DFT results

formula	symmetry	system	functional	remark	energy of the lowest-lying plasmon mode for the most conducting or the mean polarization [eV]
Co2FeSi6	No. 63	-	r2SCAN, for the best-conducting or the mean polarisation	above a zero of ε1 at 1.85 eV that is too damped to count	21.21
NbS4	P4/mcc	-	r2SCAN, for the best-conducting or the mean polarisation	-	1.35
Y3GeS2	No. 151	-	r2SCAN, for the best-conducting or the mean polarisation	above a zero of ε1 at 1.22 eV that is too damped to count	16.97
AlCo5Sc12	No. 71	wavelength: 633, thickness: 10	PBEsol, for the best-conducting or the mean polarisation	above a zero of ε1 at 0.59 eV that is too damped to count	12.92
LaCaGe2	No. 38	-	r2SCAN, for the best-conducting or the mean polarisation	above a zero of ε1 at 0.84 eV that is too damped to count	12.92
Pd4Ca3Ge4	No. 71	-	r2SCAN, for the best-conducting or the mean polarisation	above a zero of ε1 at 3.03 eV that is too damped to count	14.05
In2Y2Se	No. 166	-	r2SCAN, for the best-conducting or the mean polarisation	above a zero of ε1 at 5.38 eV that is too damped to count	12.23
HgSbP	P3m1	-	r2SCAN, for the best-conducting or the mean polarisation	above a zero of ε1 at 1.60 eV that is too damped to count	15.98